First-principles data

With DFT (r2SCAN), we obtain for Ge1 Mg1 N1 Sr2 (#123) an energy above hull of 132 meV/atom, a cohesive energy of 3.44 eV/atom, a states at Fermi level of 0.31 per eV per atom, an unenhanced Sommerfeld coefficient of 3.65 mJ/(mol K²) and a density of 4.08 g/cm³.
With DFT (r2SCAN), we obtain for Cr2 Fe1 (#69) an energy above hull of 231 meV/atom, a cohesive energy of 3.65 eV/atom, a states at Fermi level of 0.33 per eV per atom, an unenhanced Sommerfeld coefficient of 2.31 mJ/(mol K²) and a density of 6.83 g/cm³.
Calculations on Ni5CoS8 (F-43m) with DFT (r2SCAN) yield an energy above hull of 18 meV/atom, a cohesive energy of 4.17 eV/atom, a states at Fermi level of 0.34 per eV per atom, an unenhanced Sommerfeld coefficient of 11.2 mJ/(mol K²) and a density of 4.77 g/cm³.
With DFT (r2SCAN), we obtain for As1 La8 Sn5 (#82) an energy above hull of 25 meV/atom, a cohesive energy of 4.63 eV/atom, a states at Fermi level of 0.84 per eV per atom, an unenhanced Sommerfeld coefficient of 27.7 mJ/(mol K²), a density of 6.38 g/cm³ and a formation energy with spin-orbit coupling of -1.021 eV/atom.